Computed values

r²SCAN predicts that a N interstitial in dizirconium silicide (Zr₂Si) in I4/mcm, No. 140 has an interstitial nitrogen binding energy of 1.70 eV, a relaxation volume of one N interstitial of 9.4 Å³ and a change in total cell magnetisation on addition of one nitrogen atom of 0.00 μB.

r²SCAN gives interstitial N in Ti5Al2C3 in R-3m an interstitial nitrogen binding energy of 1.49 eV, a relaxation volume of one N interstitial of 1.0 Å³ and a change in total cell magnetisation on addition of one nitrogen atom of 0.00 μB.